DFT results

With r²SCAN, we obtain for cubic AlN6P3 (Ia-3, no. 206) a density of 4.13 g/cm³, an energy above competing phases of 437 meV/atom and a cohesive energy of 4.47 eV/atom.
With r²SCAN, we obtain for BaS2 (C2/c) a density of 3.74 g/cm³, an energy above competing phases of -8 meV/atom and a cohesive energy of 4.32 eV/atom. When it is measured, the density is 3.84 g/cm³ (YbS2 type, single crystal, X-ray density, X-ray diffraction).
With r²SCAN, we obtain for orthorhombic Cu3Ga4Ge2Ni8Si2 (Amm2, no. 38) a density of 7.77 g/cm³, an energy above competing phases of 129 meV/atom, a cohesive energy of 4.30 eV/atom and a states at Fermi level of 0.42 per eV per atom.
Calculations on a-Ge36Sb16Te31Se17 with r²SCAN+rVV10 (remark: a learned potential made the glass) yield a density of 5.41 g/cm³.
With r²SCAN, we obtain for orthorhombic S3Sc2 (Fddd, no. 70) a density of 2.89 g/cm³ and a cohesive energy of 5.58 eV/atom. In the lab, S3Sc2 (Fddd) shows a density of 2.91 g/cm³ (orthorhombic, 298 K) and a cohesive energy of 5.71 eV per atom (heats of formation).
With r²SCAN+rVV10, we obtain for monoclinic Co3MnSe4 (Cm, no. 8) a density of 5.54 g/cm³, an energy above competing phases of 113 meV/atom and a cohesive energy of 4.00 eV/atom.
With r²SCAN+U, we obtain for monoclinic Fe3O6Sc (P21, no. 4) a density of 4.61 g/cm³ and an energy above competing phases of 51 meV/atom.
With r²SCAN, we obtain for YbS2 (P-1) a density of 6.19 g/cm³.